Simulation summary

crystal & space group & method & remark & result \\
\hline
gallium(III) nitride & P4$_2$/mnm, tetragonal & GGA-PBEsol & - & unit cell volume 95.15 Å³; number of atoms in the cell 8 \\
ordered Mg$_{0.8}$Hg$_{0.2}$S & C2/m, monoclinic & r²SCAN+rVV10 & - & unit cell volume (20 atoms) 376.2 Å³ \\
Cu2CdGeS2Se2 & Fmm2 & PET-MAD-S 1.6 (machine-learned potential) & - & unit cell volume (Z = 4) 684.9 Å³; volume per atom 21.40 Å³ \\
Ti2Pt3Zn & C2/m & GGA-PBEsol & - & unit cell volume 351.4 Å³; number of formula units Z 4 \\
samarium dioxycarbonate & C2/c, monoclinic & r²SCAN & - & unit cell volume (96 atoms) 1245 Å³; volume per atom 12.97 Å³ \\
In$_5$RhLu & P4/mmm, tetragonal & r²SCAN & - & unit cell volume (Z = 1) 156.2 Å³ \\
MoTiSeTe$_3$ & P3m1, trigonal & rVV10 & - & unit cell volume (Z = 1) 156.1 Å³ \\
NaNb4O5Cl & P4/mmm & r²SCAN & - & unit cell volume (11 atoms) 159.9 Å³ \\
Ir$_3$Co$_2$ & R$\bar{3}$m, rhombohedral & r²SCAN & - & unit cell volume (hexagonal axes) 196.3 Å³; number of formula units Z 3; volume per atom 13.09 Å³ \\
lanthanum zinc titanate & R$\bar{3}$, rhombohedral & GGA-PBEsol & - & unit cell volume (hexagonal axes, 30 atoms) 363.1 Å³ \\
GaAu$_2$AsSe$_4$ & I$\bar{4}$, tetragonal & GGA-PBEsol & - & unit cell volume 407.6 Å³; number of formula units Z 2; volume per atom 25.48 Å³ \\
LuCuSi & P63/mmc & GGA-PBEsol & - & unit cell volume (Z = 2) 101.3 Å³ \\
Cu$_8$AuPd$_5$ & Amm2, orthorhombic & GGA-PBEsol & doubtful: it relaxed to a cell whose proportions differ from the given one's by over 8% & unit cell volume (Z = 2) 361.7 Å³ \\
AgK$_2$RbO$_2$ & I4/mmm, tetragonal & PET-OMat-S (machine-learned potential) & - & unit cell volume 290.2 Å³; number of formula units Z 2 \\
Sn$_4$Sr$_3$BaO$_{12}$ & Pm, monoclinic & HSE & - & unit cell volume 268.4 Å³; number of formula units Z 1 \\
PdPt$_2$Sc & P4/mmm, tetragonal & PET-OMat-S (machine-learned potential) & - & unit cell volume 64.23 Å³; number of formula units Z 1 \\